{"formula": "AgAl(S₁₋ₓSeₓ)₂ (x = 0.896)", "sg": "I4̄2d", "case": "random solid solution", "xc": "hybrid DFT (HSE06)", "computed band gap [eV]": 2.37}
{"formula": "Th₃SiS₈", "sg": "I4̄2m", "xc": "r²SCAN+rVV10", "computed band gap [eV]": 2.28}
{"formula": "Hf₃Sn", "sg": "Pm3̄m", "case": "in the Ti₃Sn lattice", "xc": "hybrid DFT (HSE06)", "computed band gap [eV]": 0.00}
{"formula": "Cs2CoPd3F12", "sg": "P-1", "xc": "hybrid DFT (HSE06)", "computed band gap [eV]": 1.99}